PET-MAD-S 1.6 (machine-learned potential) gives W3Ta4ZrC8 (No. 160) a cell volume V (hexagonal axes, 48 atoms) of 530.4 Å³.
r2SCAN gives tetragonal double perovskite strontium zinc tungstate a cell volume V of 249.6 Å³ and a number of atoms in the cell of 20.
PBE gives Zr2Si3C5 (No. 160) a cell volume (hexagonal axes, Z = 3) of 385.5 Å³.
r2SCAN predicts that RbTaP2O8 (No. 147) has a unit cell volume (12 atoms) of 189.0 Å³.
HSE06 gives HfSi2C3 (No. 25) a unit cell volume of 144.4 Å³ and a number of formula units Z of 2.
PET-OMAD-S+D3(BJ) (machine-learned potential) gives AgYS2 (No. 12) a volume of the unit cell (16 atoms) of 340.2 Å³.
PBEsol gives Ti3NbN4 (No. 47) a unit-cell volume (8 atoms) of 76.96 Å³.
r²SCAN+rVV10 gives Y3LaP4 (No. 166) a volume of the conventional unit cell (hexagonal axes) of 583.7 Å³ and a number of formula units Z of 3.
PET-OMat-S (machine-learned potential) predicts that ordered Hf0.125Ti0.875Si (No. 8) has a conventional cell volume (32 atoms) of 488.3 Å³.
SCAN gives ScIn5N6 (No. 157) a volume of the unit cell of 184.8 Å³ and a number of formula units Z of 1.
HSE06 predicts that ZnSrHg2O4 (No. 10) has a volume of the unit cell (Z = 1) of 133.9 Å³.
r2SCAN gives InScYN3 (No. 44) a unit cell volume (Z = 2) of 155.6 Å³ and a volume per atom of 12.97 Å³.
r2SCAN gives Zr6Ta2C7 (Fm-3m) a volume of the conventional unit cell (Z = 4) of 793.2 Å³.
HSE06 gives Pb3Ge5 (No. 38) a unit-cell volume of 470.8 Å³, a number of atoms in the cell of 16 and a volume per atom of 29.43 Å³.
SOGGA predicts that Os2Pu (No. 227) has a cell volume V of 411.4 Å³ and a number of formula units Z of 8.
HSE06 gives VTiNd2O6 (No. 14) a unit cell volume of 241.0 Å³, a number of formula units Z of 2 and a volume per atom of 12.05 Å³.
MACE-MPA-0 (machine-learned potential) predicts that Bi2TeO6 (No. 64) has a unit cell volume (36 atoms) of 509.7 Å³.
r²SCAN+D3(BJ) predicts that SiCl3 (No. 12) has a cell volume V of 452.2 Å³ and a number of formula units Z of 4.
PBE gives mercurous tungstate (No. 139) a volume of the conventional unit cell (14 atoms) of 219.6 Å³.
LDA gives AgCd2Nb (No. 123) a unit-cell volume of 70.37 Å³ and a number of formula units Z of 1.
r2SCAN predicts that BeCaO2 (No. 122) has a unit cell volume (Z = 4) of 161.6 Å³.
r²SCAN+U predicts that GeMoO5 (No. 85) has a volume of the unit cell of 174.3 Å³, a number of formula units Z of 2 and a volume per atom of 12.45 Å³.
HISS predicts that Pt2IrSc3 (No. 12) has a unit cell volume (12 atoms) of 207.0 Å³ and a volume per atom of 17.25 Å³.
PBE predicts that Re2LuSiC (No. 63) has a volume of the conventional unit cell (Z = 4) of 308.4 Å³.